Computed values

We ran DFT (LDA) on Ag2InGaTe4 (space group I-4) and found that its mixing energy relative to AgInTe$_{2}$ and AgGaTe$_{2}$ in the I$\bar{4}$2d structure is 1.674 meV per atom.